## A15 Mo3Ir
r²SCAN results
unit cell volume (Z = 2): 123.0 Å³
volume per atom: 15.37 Å³